Simulation summary

1. Dy-Pd-Pb compound DyPd2Pb (Fm-3m): TM (remark: other calculations of this phase find no net moment) magnetic moment per formula unit 4.81 μB
2. Mn-Pt-Al compound Mn2Pt5Al (P4/mmm): r²SCAN magnetic moment per formula unit 0.2 μB
3. cobalt aluminum telluride (CoAlTe3) (R3m): r2SCAN+rVV10 magnetic moment per formula unit 0.00 μB
4. Hg3IrO6 (R-3): r²SCAN magnetic moment per formula unit 0.00 μB
5. calcium gallium nitride (CaGa2N2) (P63/mmc): HSE06 magnetic moment per formula unit 0.00 μB
6. Gd2Ir3BeSi4 (P-4m2): r²SCAN magnetic moment per formula unit 0.00 μB
7. BaTiMnSb2O (Pmmm): PBEsol (remark: another spin order may be lower) magnetic moment per formula unit 3.20 μB
8. actinium gallium germanide (AcGaGe) (P3m1): r²SCAN magnetic moment per formula unit 0.00 μB
9. Th-Cu-In compound Th2Cu2In (Cmmm): PBEsol magnetic moment per formula unit 0.00 μB
10. CsSmZnTe3 (Cmcm): PBE (remark: 4f moments left out) magnetic moment per formula unit 0.00 μB
11. yttrium zinc selenide (Y2ZnSe4) (Pnma): r2SCAN+rVV10 magnetic moment per formula unit 0.00 μB
12. cesium bismuth scandium selenide (CsBiSc2Se6) (Cm): HSE06+D3 magnetic moment per formula unit 0.00 μB
13. BAsF6 (R-3): r²SCAN magnetic moment per formula unit 0.00 μB
14. Co7Ge2 (Cmcm): r²SCAN magnetic moment per formula unit 10.64 μB
15. Co-Pt-Ni compound Co4PtNi (P6/mmm): r²SCAN magnetic moment per formula unit 9.01 μB
16. thallium lead fluoride (TlPbF3) (P4/nmm): r2SCAN+rVV10 magnetic moment per formula unit 0.00 μB